First-principles data

According to DFT-r2SCAN, La5Pb3C (space group P63/mcm) has an energy above hull of 37 meV/atom, a cohesive energy of 4.67 eV/atom, a states at Fermi level of 0.74 per eV per atom, an unenhanced Sommerfeld coefficient of 15.66 mJ/(mol K²), a density of 7.86 g/cm³ and a formation energy with spin-orbit coupling of -0.724 eV/atom. According to PBEsol+DMFT, a (101) film of TiHg (about 14 Å thick) has an electronic heat capacity coefficient γ of 12.186 mJ/(mol K²). According to DFT-r2SCAN, MgTi (space group P4/nmm) has an energy above hull of 28 meV/atom, a cohesive energy of 3.17 eV/atom, a states at Fermi level of 0.51 per eV per atom, an unenhanced Sommerfeld coefficient of 2.38 mJ/(mol K²) and a density of 3.08 g/cm³. At the PBEsol+DMFT level, the (100) surface plane of BaPd2InGe (space group No. 129) (4.5 Å film) shows an electronic heat capacity coefficient γ of 5.625 mJ/(mol K²). At the DFT-r2SCAN level, Y5Co2Si (space group No. 140) shows an energy above hull of 52 meV/atom, a cohesive energy of 4.61 eV/atom, a states at Fermi level of 0.62 per eV per atom, an unenhanced Sommerfeld coefficient of 11.76 mJ/(mol K²) and a density of 5.20 g/cm³. At the DFT-r2SCAN level, ScRu2Bi (space group No. 225) shows an energy above hull of 103 meV/atom, a cohesive energy of 5.05 eV/atom, a states at Fermi level of 0.05 per eV per atom, an unenhanced Sommerfeld coefficient of 0.44 mJ/(mol K²), a density of 11.21 g/cm³ and a formation energy with spin-orbit coupling of -0.268 eV/atom. According to r2SCAN, harmonic, at constant volume, NbTcSi (space group No. 189) has a harmonic heat capacity at 298 K by r2SCAN of 65.7 J/(mol K). At the r2SCAN+rVV10 level, Sr2BiSnSe5 (space group No. 36) shows an energy above hull of 60 meV/atom, a cohesive energy of 3.85 eV/atom, a states at Fermi level of 0.16 per eV per atom, an unenhanced Sommerfeld coefficient of 3.33 mJ/(mol K²), a density of 5.77 g/cm³ and a formation energy with spin-orbit coupling of -1.226 eV/atom. According to r2SCAN+U, NiMn2O6 (space group P-31m) has an isochoric heat capacity (50 K) of 12.6 J/(mol K), an isochoric heat capacity (100 K) of 53.1 J/(mol K), an isochoric heat capacity (200 K) of 125.1 J/(mol K), an isochoric heat capacity (298 K) of 165.6 J/(mol K), an isochoric heat capacity (600 K) of 207.0 J/(mol K) and an isochoric heat capacity (1000 K) of 217.8 J/(mol K). According to a learned potential, harmonic, at constant volume, on a structure that the potential relaxed and DFT didn't, Zr2Te (space group No. 62) (element: Te) has a harmonic heat capacity at 298 K by a learned potential of 71.4 J/(mol K). At the DFT-r2SCAN level, Ta4C2PS (space group P-6m2) shows an energy above hull of 89 meV/atom, a cohesive energy of 7.49 eV/atom, a states at Fermi level of 0.32 per eV per atom, an unenhanced Sommerfeld coefficient of 5.92 mJ/(mol K²), a density of 12.41 g/cm³ and a formation energy with spin-orbit coupling of -0.812 eV/atom. According to PBEsol+DMFT, TiCo2P2 (space group No. 139) has an electronic heat capacity coefficient γ of 19.050 mJ/(mol K²). According to DFT-r2SCAN, MgGaAl (space group No. 216) has an energy above hull of 15 meV/atom, a cohesive energy of 2.82 eV/atom, a states at Fermi level of 0.18 per eV per atom, an unenhanced Sommerfeld coefficient of 1.29 mJ/(mol K²) and a density of 3.39 g/cm³. At the DFT-r2SCAN level, BaPdCu2Ga4 (space group R-3m) shows an energy above hull of 95 meV/atom, a cohesive energy of 3.51 eV/atom, a states at Fermi level of 0.35 per eV per atom, an unenhanced Sommerfeld coefficient of 6.56 mJ/(mol K²) and a density of 7.12 g/cm³. In the lab, LaS (Fm-3m) shows a heat capacity of 11.498 cal/(mol K) (298 K). According to r2SCAN+rVV10, rock-salt lanthanum monosulfide (LaS) (space group No. 225) has an isochoric heat capacity (50 K) of 15.0 J/(mol K), an isochoric heat capacity (100 K) of 30.4 J/(mol K), an isochoric heat capacity (200 K) of 43.0 J/(mol K), an isochoric heat capacity (298 K) of 46.6 J/(mol K), an isochoric heat capacity (600 K) of 49.0 J/(mol K) and an isochoric heat capacity (1000 K) of 49.6 J/(mol K). At the DFT-r2SCAN level, Sc3Se (space group Cmcm) shows an energy above hull of 25 meV/atom, a cohesive energy of 4.55 eV/atom, a states at Fermi level of 0.68 per eV per atom, an unenhanced Sommerfeld coefficient of 6.44 mJ/(mol K²) and a density of 4.17 g/cm³. According to DFT-r2SCAN, Sc2Rh5Ir (space group No. 55) has an energy above hull of 0.0 meV/atom, a cohesive energy of 5.95 eV/atom, a states at Fermi level of 0.88 per eV per atom, an unenhanced Sommerfeld coefficient of 16.56 mJ/(mol K²), a density of 11.15 g/cm³ and a formation energy with spin-orbit coupling of -0.651 eV/atom. At the DFT-r2SCAN level, ZrZnInGa (space group No. 47) shows an energy above hull of 38 meV/atom, a cohesive energy of 3.52 eV/atom, a states at Fermi level of 0.26 per eV per atom, an unenhanced Sommerfeld coefficient of 2.48 mJ/(mol K²) and a density of 7.75 g/cm³. At the DFT-r2SCAN level, Tl3BO3 (space group P63/m) shows an isochoric heat capacity (50 K) of 67.9 J/(mol K), an isochoric heat capacity (100 K) of 99.4 J/(mol K), an isochoric heat capacity (200 K) of 123.2 J/(mol K), an isochoric heat capacity (298 K) of 137.2 J/(mol K), an isochoric heat capacity (600 K) of 158.9 J/(mol K) and an isochoric heat capacity (1000 K) of 168.0 J/(mol K). At the PBEsol+DMFT level, Co3Pt2Al (space group No. 123) shows an electronic heat capacity coefficient γ of 106.92 mJ/(mol K²). At the DFT-r2SCAN level, a-Fe71B22Zr7 (remark: a learned potential made the glass) shows a vibrational entropy at 300 K of 2.97 k_B per atom and a zero-point energy of 49.6 meV/atom. At the DFT-r2SCAN level, Ti5TaCo4 (space group No. 123) shows an energy above hull of 17 meV/atom, a cohesive energy of 5.34 eV/atom, a states at Fermi level of 0.68 per eV per atom, an unenhanced Sommerfeld coefficient of 16.0 mJ/(mol K²), a density of 7.68 g/cm³ and a formation energy with spin-orbit coupling of -0.313 eV/atom. At the DFT-r2SCAN level, gamma2-Mn5Al8 (space group No. 160) shows an energy above hull of 107 meV/atom, a cohesive energy of 3.63 eV/atom, a states at Fermi level of 0.41 per eV per atom, an unenhanced Sommerfeld coefficient of 12.5 mJ/(mol K²) and a density of 4.33 g/cm³. According to DFT-r2SCAN, Ta4NbSn (space group C2/m) has an energy above hull of 93 meV/atom, a cohesive energy of 6.94 eV/atom, a states at Fermi level of 0.75 per eV per atom, an unenhanced Sommerfeld coefficient of 10.56 mJ/(mol K²), a density of 13.89 g/cm³ and a formation energy with spin-orbit coupling of -0.032 eV/atom.